Computed values

BaBe2N2 (#140) by AFQMC on cohesion (with the RPA's size correction) => AFQMC cohesive energy 4.873 eV per atom, relative correlation contribution to the cohesive energy 36 %
Cu2MgSnTe4 (I-42m) by AFQMC on cohesion (with the RPA's size correction) => AFQMC cohesive energy 3.11 eV per atom, relative correlation contribution to the cohesive energy 50.8 %
CuBS2 (#122) by AFQMC on cohesion (with the RPA's size correction) => AFQMC cohesive energy 4.43 eV per atom, relative correlation contribution to the cohesive energy 44 %